Computed values

| formula | space group | case | functional | lowest q = 0 optical phonon frequency ν_opt (minus sign if imaginary) [cm-1] |
|---|---|---|---|---|
| NaLi2Zr3Rh3Sn3 | Imm2 | at 3 GPa | PET-MAD-S 1.6+D3(BJ) (machine-learned potential) | 82.11 |